First-principles data

According to HSE06, Cu substituting for Pd (next to 6 Au and 6 Pd) in Pd5Au6 (C2/m) (1 in 15) has a substitution energy E_sub of -0.2 eV.